Computed values

Calculations on α-SeO2 with MGGAC yield a median energy of optical excitations of 7.814 eV.

Calculations on Fr3NaBrCl3 in Amm2 with DFT-r2SCAN yield a median energy of optical excitations of 10.61 eV.

Calculations on Ag4B4TeSSe6 in P1, No. 1 with DFT-PBEsol yield a median energy of optical excitations of 4.423 eV and a mixing energy relative to Ag2B2SSe3 and Ag2B2TeSe3 in the P1 structure of -1.955 meV/atom.

Calculations on HfSn2PtS8 in P3m1, No. 156 (+3.6% (0001) biaxial strain) with G0W0+BSE yield a median energy of optical excitations of 4.493 eV.

Calculations on KBa2O6I in R-3 with DFT-r2SCAN yield a median energy of optical excitations of 10.01 eV.

Calculations on Zr2PtS6 in P-31m, No. 162 (+1% (0001) biaxial strain) with r2SCAN+D3(BJ) yield a median energy of optical excitations of 3.726 eV, a strain energy of 1.706 meV/atom and a mean in-plane stress σ_∥ (positive = tensile) of 1.303 GPa.

With DFT-PBEsol, we obtain for CaTiPb2O6 in F-43m, No. 216 a median energy of optical excitations of 5.295 eV.

With TASK, we obtain for chalcopyrite CuBSe2 in I-42d, No. 122 (+1% (100) biaxial strain) a median energy of optical excitations of 5.990 eV.